Simulation summary

[r²SCAN] Pd₂La₆C (P2₁/c): La–C nearest-neighbor distance = 2.58 angstrom, La–Pd nearest-neighbor distance = 2.94 angstrom
[r2SCAN+rVV10] InCdAsTe (Pmc2₁): incompressibility = 50 GPa
[r²SCAN] Ir₂Lu₅ (C2/c): lutetium 5d occupation number per atom = 2.0, barycentre of the filled part of the Lu 5d band referenced to the Fermi energy = -2.29 eV, lutetium 4f occupation number per atom = 14, barycentre of the filled part of the Lu 4f band referenced to the Fermi energy = -5.03 eV, iridium 5d occupation number per atom = 8.1, barycentre of the filled part of the Ir 5d band referenced to the Fermi energy = -3.02 eV
[r²SCAN] Sr4MgZn (P4/mmm): absorption cross section per unit volume of a small sphere in water from 400 to 700 nm = 51 μm²/μm³, absorption cross section per unit volume of a small sphere in water from 700 to 1350 nm = 6.8 μm²/μm³